Computed values

When triclinic NaAgAu<sub>2</sub>Br<sub>6</sub> (P1) is calculated with r²SCAN+rVV10, the distance to the convex hull is 71 meV atom⁻¹, the cohesive energy is 2.58 eV atom⁻¹, the density is 5.82 g/cm3 and the formation energy with SOC is -0.486 eV atom⁻¹.
When monoclinic Cs<sub>2</sub>PbHg<sub>2</sub>Te<sub>4</sub> (C2/m) is calculated with r²SCAN+rVV10, the distance to the convex hull is 0.0 meV atom⁻¹, the cohesive energy is 2.49 eV atom⁻¹, the density is 6.71 g/cm3 and the formation energy with SOC is -0.674 eV atom⁻¹.
We ran r²SCAN+rVV10 on Cs3Sr2UTe6 (C2/m, #12) and found that its distance to the convex hull is 6 meV atom⁻¹, its cohesive energy is 3.75 eV atom⁻¹, its density is 5.17 g/cm3 and its formation energy with SOC is -1.487 eV atom⁻¹.
When monoclinic Y<sub>6</sub>C<sub>3</sub>Te (P2<sub>1</sub>/m) is calculated with r2SCAN, the distance to the convex hull is 56 meV atom⁻¹, the cohesive energy is 5.62 eV atom⁻¹, the density is 5.23 g/cm3 and the formation energy with SOC is -0.636 eV atom⁻¹.
When tetragonal Li<sub>2</sub>CuScO<sub>4</sub> (I-4m2) is calculated with r2SCAN, the distance to the convex hull is 40 meV atom⁻¹, the cohesive energy is 5.03 eV atom⁻¹ and the density is 4.22 g/cm3.
Experiment gives Zn2MnSiO4(OH)2 (P21/c) a density of 4.07 g/cm³ (hodgkinsonite, X-ray density). We ran r²SCAN+U on monoclinic Zn<sub>2</sub>MnSiO<sub>4</sub>(OH)<sub>2</sub> (P2<sub>1</sub>/c) and found that its distance to the convex hull is 0.0 meV atom⁻¹ and its density is 4.09 g/cm3.
When Fr2Gd4Cu4S9 (C2/m) is calculated with r2SCAN, the distance to the convex hull is 6 meV atom⁻¹, the density is 5.99 g/cm3 and the formation energy with SOC is -1.588 eV atom⁻¹.
We ran r2SCAN on SrZn2F6 (P-31m) and found that its distance to the convex hull is 13 meV atom⁻¹, its cohesive energy is 4.24 eV atom⁻¹ and its density is 4.34 g/cm3.